DFT results

[DFT-r2SCAN] Ta4Pd in Fmmm: unit cell volume (20 atoms) = 346.5 Å³